Simulation summary

Q: What does r2SCAN+rVV10 give for glassy Hf0.52Al0.38Lu0.1Ox (remark: a learned potential made the glass)?
A: The volumetric mass density is 7.459 g/cc, the modulus of elasticity is 149.711 GPa, the mean cation coordination number is 5.695, the mean bond length is 2.034 angstrom and the per-atom formation energy is -3.551 eV/atom.

Q: What does DFT (r2SCAN) give for trigonal AlGa3Ni6Zn2 (space group No. 156)?
A: The volume is 11.8 Å³/atom.